Calculated properties

- orthorhombic SnGa2Ag8 [Imm2]: DFT-r2SCAN volume 18.1 A^3/atom
- tetragonal AgLi2F6 [P42/mnm]: DFT-r2SCAN E_form -1.98 eV/atom